First-principles data

formula	symmetry	method	remark	result
cubic TiCoPtZn	F-43m, #216	PBEsol	not the ground state	unit cell volume (16 atoms) 213.6 Å³; volume per atom 13.35 Å³
GeNb3C3Sn	Amm2	PBEsol	-	unit cell volume 265.1 Å³; number of formula units Z 2; volume per atom 16.57 Å³
tetragonal Cu4IBr2Cl	I-42m, #121	r2SCAN	-	unit cell volume (16 atoms) 365.4 Å³
orthorhombic InBPAs	Pmm2, #25	PBEsol	-	unit cell volume (Z = 1) 74.78 Å³
D03 Fe3Ga	-	PBE	-	unit cell volume 194.2 Å³; number of atoms in the cell 16
orthorhombic Pb2HgSSe2	Cmc2_1, #36	SevenNet-l3i5 (machine-learned potential)	-	unit cell volume (Z = 4) 695.2 Å³
ZnLa	Pm-3m	r2SCAN	-	unit cell volume (Z = 1) 53.03 Å³
orthorhombic TiZr2O6	Immm, #71	MACE-MPA-0 (machine-learned potential)	-	unit cell volume (Z = 2) 194.1 Å³